First-principles data

compound  symmetry  functional  result
Sc4Ir7Si6  Im-3m  DFT-r2SCAN  cell volume (34 atoms) 516.5 Å³
Zr3V2MnGe3  Pmmn, orthorhombic  DFT-r2SCAN  unit-cell volume 309.2 Å³; number of atoms in the cell 18
GaS  Fmm2, orthorhombic  DFT (LDA)  unit cell volume 334.0 Å³; number of atoms in the cell 16
MgCoSb  F-43m  HISS  cell volume V (Z = 4) 210.4 Å³
CuMnO2  P-1, triclinic  DFT-PBEsol  unit cell volume 44.67 Å³; number of atoms in the cell 4
beta-Ge3N4  -  DFT-PBEsol  volume of the unit cell (14 atoms) 173.0 Å³
Ba4HfAs4  P42/nmc, tetragonal  r2SCAN+rVV10  unit cell volume (Z = 2) 629.3 Å³; volume per atom 34.96 Å³
GeMoO4  P-1  DFT-r2SCAN  unit cell volume (12 atoms) 120.6 Å³
YNi3Au2  P6/mmm, hexagonal  BEEF-vdW  cell volume 100.3 Å³; number of atoms in the cell 6; volume per atom 16.72 Å³
RbKRu2S4  C2  r2SCAN+rVV10  unit cell volume (16 atoms) 393.9 Å³
W2MoN3  P4mm, tetragonal  DFT-r2SCAN  unit cell volume (Z = 3) 206.6 Å³; volume per atom 11.48 Å³
Sr2LaTi2O7  I4mm, tetragonal  DFT-r2SCAN  conventional cell volume 312.5 Å³; number of atoms in the cell 24
Ba2PdTiO5  Pmm2, orthorhombic  DFT-r2SCAN  cell volume V (9 atoms) 128.8 Å³; volume per atom 14.31 Å³
Li4MgZr3N6  P3, trigonal  DFT-r2SCAN  cell volume V (Z = 1) 154.3 Å³; volume per atom 11.02 Å³
Hf2ZrS4Se2  Cm, monoclinic  vdW-DF3-opt1  volume of the conventional unit cell 410.0 Å³; number of atoms in the cell 18
YBiSnO6  P-1, triclinic  r2SCAN+rVV10  unit-cell volume 913.0 Å³; number of formula units Z 8
Li9BiSb2  Immm  vdW-DF2  cell volume (24 atoms) 463.7 Å³
Ti3SnO8  Immm  DFT-HSE06  unit cell volume 257.8 Å³; number of atoms in the cell 24
Zr2RuAl3  R-3m, rhombohedral  LAK  cell volume V (hexagonal axes, Z = 3) 315.3 Å³
Ta3Ni5  P4/mmm, tetragonal  DFT-PBE  cell volume V 109.0 Å³; number of formula units Z 1; volume per atom 13.62 Å³
TlAlPAs  R3m  DFT-PBE  volume of the unit cell (hexagonal axes) 622.5 Å³; number of formula units Z 6; volume per atom 25.94 Å³
Ti2Tc  I4/mmm, tetragonal  DFT-r2SCAN  unit cell volume 95.28 Å³; number of atoms in the cell 6
Mg7ZnO8  Cmmm, orthorhombic  PET-OMAD-S (machine-learned potential)  unit-cell volume (32 atoms) 301.6 Å³
SnGe3Se2STe  Pm, monoclinic  r2SCAN+rVV10  conventional cell volume 203.1 Å³; number of atoms in the cell 8; volume per atom 25.38 Å³